Computed values

DFT-r2SCAN gives Zn₂PdZr [No. 63] an energy above hull of 52 meV/atom, a cohesive energy of 3.65 eV/atom, a states at Fermi level of 0.73 per eV per atom, an unenhanced Sommerfeld coefficient of 6.84 mJ/(mol K²) and a density of 8.30 g/cm³.
DFT-r2SCAN predicts that CoMnTi₂ [No. 225] has an energy above hull of 19 meV/atom, a cohesive energy of 4.60 eV/atom, a states at Fermi level of 0.28 per eV per atom, an unenhanced Sommerfeld coefficient of 2.68 mJ/(mol K²) and a density of 6.75 g/cm³.
DFT-r2SCAN gives Ba₂GeN₂ [No. 64] an energy above hull of 38 meV/atom, a cohesive energy of 4.20 eV/atom, a states at Fermi level of 0.07 per eV per atom, an unenhanced Sommerfeld coefficient of 0.85 mJ/(mol K²) and a density of 5.56 g/cm³.
DFT-r2SCAN gives Zr6MnIr5 [Cmmm] an energy above hull of 117 meV/atom, a cohesive energy of 6.82 eV/atom, a states at Fermi level of 0.74 per eV per atom, an unenhanced Sommerfeld coefficient of 21.0 mJ/(mol K²), a density of 12.14 g/cm³ and a formation energy with spin-orbit coupling of -0.731 eV/atom.
DFT-r2SCAN gives V₃Pd₂TeS₆ [No. 189] an energy above hull of 102 meV/atom, a cohesive energy of 4.35 eV/atom, a states at Fermi level of 0.50 per eV per atom, an unenhanced Sommerfeld coefficient of 14.2 mJ/(mol K²), a density of 5.69 g/cm³ and a formation energy with spin-orbit coupling of -0.827 eV/atom.
DFT-r2SCAN gives AlMoRu₂ [No. 123] an energy above hull of 35 meV/atom, a cohesive energy of 5.85 eV/atom, a states at Fermi level of 0.55 per eV per atom, an unenhanced Sommerfeld coefficient of 5.16 mJ/(mol K²) and a density of 9.71 g/cm³.
DFT-r2SCAN gives Ga₂Sc₂La [No. 139] an energy above hull of 54 meV/atom, a cohesive energy of 4.10 eV/atom, a states at Fermi level of 0.67 per eV per atom, an unenhanced Sommerfeld coefficient of 7.90 mJ/(mol K²) and a density of 5.04 g/cm³.
r²SCAN+rVV10 gives La2YSb3 [P-3m1] an energy above hull of 6 meV/atom, a cohesive energy of 5.01 eV/atom, a states at Fermi level of 0.10 per eV per atom, an unenhanced Sommerfeld coefficient of 1.32 mJ/(mol K²), a density of 6.14 g/cm³ and a formation energy with spin-orbit coupling of -1.479 eV/atom.
DFT-r2SCAN predicts that Y2Cu3Ga [Fmmm] has an energy above hull of 39 meV/atom, a cohesive energy of 4.17 eV/atom, a states at Fermi level of 0.62 per eV per atom, an unenhanced Sommerfeld coefficient of 8.82 mJ/(mol K²) and a density of 6.41 g/cm³.
DFT-r2SCAN gives AuPd₃Ca [No. 74] an energy above hull of 52 meV/atom, a cohesive energy of 4.03 eV/atom, a states at Fermi level of 0.44 per eV per atom, an unenhanced Sommerfeld coefficient of 5.15 mJ/(mol K²), a density of 9.89 g/cm³ and a formation energy with spin-orbit coupling of -0.463 eV/atom.
DFT-r2SCAN predicts that GaVIr₂ [No. 139] has an energy above hull of 8 meV/atom, a cohesive energy of 5.99 eV/atom, a states at Fermi level of 0.56 per eV per atom, an unenhanced Sommerfeld coefficient of 5.24 mJ/(mol K²), a density of 15.14 g/cm³ and a formation energy with spin-orbit coupling of -0.536 eV/atom.
DFT-r2SCAN predicts that Ag₄Se [No. 87] has an energy above hull of 77 meV/atom, a cohesive energy of 2.80 eV/atom, a states at Fermi level of 0.13 per eV per atom, an unenhanced Sommerfeld coefficient of 1.55 mJ/(mol K²) and a density of 9.25 g/cm³.
DFT-r2SCAN gives Ga₄Ir₂ScY [No. 38] an energy above hull of 50 meV/atom, a cohesive energy of 5.02 eV/atom, a states at Fermi level of 0.58 per eV per atom, an unenhanced Sommerfeld coefficient of 10.96 mJ/(mol K²), a density of 9.47 g/cm³ and a formation energy with spin-orbit coupling of -0.801 eV/atom.
DFT-r2SCAN gives HfCo6Si6 [P6/mmm] an energy above hull of 111 meV/atom, a cohesive energy of 5.27 eV/atom, a states at Fermi level of 0.50 per eV per atom, an unenhanced Sommerfeld coefficient of 15.3 mJ/(mol K²), a density of 7.65 g/cm³ and a formation energy with spin-orbit coupling of -0.449 eV/atom.
DFT-r2SCAN predicts that RuCoTiSc [No. 216] has an energy above hull of 48 meV/atom, a cohesive energy of 5.45 eV/atom, a states at Fermi level of 0.33 per eV per atom, an unenhanced Sommerfeld coefficient of 3.08 mJ/(mol K²) and a density of 7.10 g/cm³.
DFT-r2SCAN gives Zr3C2O [C2/m] an energy above hull of 0.0 meV/atom, a cohesive energy of 7.55 eV/atom, a states at Fermi level of 0.26 per eV per atom, an unenhanced Sommerfeld coefficient of 3.72 mJ/(mol K²) and a density of 6.79 g/cm³.